First-principles data

Formula	Symmetry	Method	Result
Ti6Nb2Al	C2/m	r²SCAN	electron occupation of the 3d subshell per titanium atom 2.9; Ti 3d-band center vs. E_F (occupied states) -1.28 eV; electron occupation of the 4d subshell per niobium atom 4.6; Nb 4d-band center vs. E_F (occupied states) -1.71 eV; electron occupation of the 3p subshell per aluminum atom 2.5; Al 3p-band center vs. E_F (occupied states) -2.54 eV
BaIrAgGa2	P4/mmm	r²SCAN	electron occupation of the 4s subshell per gallium atom 1.4; Ga 4s-band center vs. E_F (occupied states) -6.55 eV; electron occupation of the 4p subshell per gallium atom 2.3; Ga 4p-band center vs. E_F (occupied states) -2.99 eV
Ba6Au3Sn	No. 11	r²SCAN	electron occupation of the 5p subshell per barium atom 6.0; Ba 5p-band center vs. E_F (occupied states) -14.41 eV; electron occupation of the 5d subshell per gold atom 9.9; Au 5d-band center vs. E_F (occupied states) -4.75 eV; electron occupation of the 5s subshell per tin atom 1.8; Sn 5s-band center vs. E_F (occupied states) -6.42 eV
La4PNS2	P2/m	r²SCAN	electron occupation of the 5d subshell per lanthanum atom 1.8; La 5d-band center vs. E_F (occupied states) -2.86 eV; electron occupation of the 4f subshell per lanthanum atom 0.2; La 4f-band center vs. E_F (occupied states) -2.46 eV; electron occupation of the 3p subshell per phosphorus atom 3.7; P 3p-band center vs. E_F (occupied states) -2.58 eV
YAgSe2	No. 8	r²SCAN	electron occupation of the 4d subshell per silver atom 9.9; occupied Ag 4d band center relative to the valence band maximum -3.86 eV; electron occupation of the 4d subshell per yttrium atom 1.8; electron occupation of the 4p subshell per selenium atom 4.8; occupied Se 4p band center relative to the valence band maximum -3.05 eV
Au2NiAl	No. 99	r²SCAN	electron occupation of the 5d subshell per gold atom 9.7; Au 5d-band center vs. E_F (occupied states) -4.90 eV; electron occupation of the 3d subshell per nickel atom 9.0; Ni 3d-band center vs. E_F (occupied states) -1.73 eV; electron occupation of the 3p subshell per aluminum atom 2.5; Al 3p-band center vs. E_F (occupied states) -4.75 eV
Tl2HgSn3Br8	R3m	r2SCAN+rVV10	electron occupation of the 6s subshell per thallium atom 2.0; occupied Tl 6s band center relative to the valence band maximum -4.50 eV; electron occupation of the 6p subshell per thallium atom 0.8; electron occupation of the 5d subshell per mercury atom 10; occupied Hg 5d band center relative to the valence band maximum -4.66 eV; electron occupation of the 5s subshell per tin atom 2.0
LiBa2NpO6	No. 12	r²SCAN	electron occupation of the 5p subshell per barium atom 5.9; occupied Ba 5p band center relative to the valence band maximum -10.81 eV; electron occupation of the 6d subshell per neptunium atom 1.9; occupied Np 6d band center relative to the valence band maximum -3.21 eV; electron occupation of the 5f subshell per neptunium atom 3.5; occupied Np 5f band center relative to the valence band maximum -2.10 eV
AuTaS2	No. 194	r²SCAN	electron occupation of the 5d subshell per gold atom 9.6; Au 5d-band center vs. E_F (occupied states) -4.22 eV; electron occupation of the 5d subshell per tantalum atom 4.1; Ta 5d-band center vs. E_F (occupied states) -3.55 eV; electron occupation of the 3p subshell per sulfur atom 4.5; S 3p-band center vs. E_F (occupied states) -4.89 eV
LiAu3	No. 221	r²SCAN	electron occupation of the 5d subshell per gold atom 9.8; Au 5d-band center vs. E_F (occupied states) -4.61 eV
CsYP2O7	No. 14	r²SCAN	electron occupation of the 5p subshell per cesium atom 6.0; occupied Cs 5p band center relative to the valence band maximum -6.01 eV; electron occupation of the 4d subshell per yttrium atom 1.1; occupied Y 4d band center relative to the valence band maximum -3.35 eV; electron occupation of the 3p subshell per phosphorus atom 1.1; occupied P 3p band center relative to the valence band maximum -4.92 eV
Ba6Co5O15	No. 1	r2SCAN+U	electron occupation of the 5p subshell per barium atom 5.9; occupied Ba 5p band center relative to the valence band maximum -10.97 eV; electron occupation of the 3d subshell per cobalt atom 7.0; occupied Co 3d band center relative to the valence band maximum -3.45 eV; electron occupation of the 2p subshell per oxygen atom 5.1; occupied O 2p band center relative to the valence band maximum -2.45 eV
RbNa2Ag3As2	No. 166	r2SCAN+rVV10	electron occupation of the 4p subshell per rubidium atom 6.0; occupied Rb 4p band center relative to the valence band maximum -11.80 eV; electron occupation of the 4d subshell per silver atom 9.8; occupied Ag 4d band center relative to the valence band maximum -4.63 eV; electron occupation of the 4s subshell per arsenic atom 1.8; occupied As 4s band center relative to the valence band maximum -10.29 eV
Hf2ZrPd4As4	No. 6	r²SCAN	electron occupation of the 5d subshell per hafnium atom 3.0; Hf 5d-band center vs. E_F (occupied states) -3.23 eV; electron occupation of the 4d subshell per zirconium atom 3.1; Zr 4d-band center vs. E_F (occupied states) -2.97 eV; electron occupation of the 4d subshell per palladium atom 9.2; Pd 4d-band center vs. E_F (occupied states) -3.74 eV
Gd2CuZnAs2O2	P-4m2	r²SCAN	electron occupation of the 3d subshell per zinc atom 10; Zn 3d-band center vs. E_F (occupied states) -7.24 eV; electron occupation of the 4s subshell per arsenic atom 1.7; As 4s-band center vs. E_F (occupied states) -10.79 eV; electron occupation of the 4p subshell per arsenic atom 4.2; As 4p-band center vs. E_F (occupied states) -2.61 eV
Fe3NiAs8	P2/m	r²SCAN	electron occupation of the 4p subshell per arsenic atom 3.4; As 4p-band center vs. E_F (occupied states) -3.70 eV